First-principles data

Q: What does r²SCAN give for Cs4KCuBi2 (R-3m)?
A: The unit cell volume (hexagonal axes) is 1103 Å³, the number of atoms in the cell is 24 and the volume per atom is 45.97 Å³.

Task: estimate the r²SCAN result for BaSr2LaRuZnO8 (Amm2).
Answer: unit cell volume 401.1 Å³ and number of formula units Z 2

Task: estimate the r²SCAN result for AgBe2AlO4 (P-3m1).
Answer: unit cell volume (Z = 1) 70.88 Å³

Q: What does GGA-PBEsol give for Ba2PtNiZn6 (Fm-3m)?
A: The unit cell volume (Z = 4) is 867.1 Å³.